Computed values

## orthorhombic AlRuTa [Imma, orthorhombic]
optPBE-vdW results
unit-cell volume: 186.2 Å³
number of atoms in the cell: 12

## tetragonal Au₃RhHf₂ [P4mm, tetragonal]
HSE06 hybrid DFT results
unit cell volume (Z = 1): 106.7 Å³

## orthorhombic Ir₂PaEu [Pmmn, orthorhombic]
r2SCAN meta-GGA results
volume of the conventional unit cell (Z = 2): 188.6 Å³

## orthorhombic GaY₄SiN [Cmcm, orthorhombic]
r2SCAN meta-GGA results
conventional cell volume: 644.6 Å³
number of atoms in the cell: 28
volume per atom: 23.02 Å³

## monoclinic Al₂In₆N₄As₃P [Cm, monoclinic]
r2SCAN meta-GGA results
cell volume V (32 atoms): 699.1 Å³
volume per atom: 21.85 Å³

## orthorhombic Ca₃BC₁₇ [Amm2, orthorhombic]
r2SCAN meta-GGA results
volume of the unit cell (Z = 2): 442.7 Å³

## orthorhombic Mn₃CAs [Cmcm, orthorhombic]
r2SCAN meta-GGA results
cell volume V (Z = 4): 246.8 Å³

## tetragonal zinc tantalate [P4₂2₁2, tetragonal]
r2SCANh results
cell volume (36 atoms): 428.8 Å³

## tetragonal Cu₂NiNb [P4mm, tetragonal]
DFT-LDA results
cell volume: 49.11 Å³
number of atoms in the cell: 4

## tetragonal AlNaTe₂ [I-42d, tetragonal]
r2SCAN+rVV10 results
volume of the unit cell (16 atoms): 527.2 Å³

## orthorhombic LuLaTe₃ [Pnma, orthorhombic]
r2SCAN+rVV10 results
unit cell volume: 1963 Å³
number of formula units Z: 12

## cubic ZnHf [Pm-3m, cubic]
r2SCAN+rVV10 results
cell volume V (2 atoms): 34.86 Å³
volume per atom: 17.43 Å³

## orthorhombic Ba₄SrSe₄S [Immm, orthorhombic]
HSE06 hybrid DFT results
unit cell volume: 693.1 Å³
number of atoms in the cell: 20

## zinc-blende gallium mononitride
r2SCAN+rVV10 results
cell volume V: 90.43 Å³
number of atoms in the cell: 8

## wurtzite gallium monoarsenide [P6₃mc, hexagonal]
r2SCAN meta-GGA results
unit-cell volume (4 atoms): 91.57 Å³

## monoclinic NbTa₂Se₄ [Pm, monoclinic]
PET-MAD-S 1.6 (machine-learned potential) results
cell volume V: 304.9 Å³
number of atoms in the cell: 14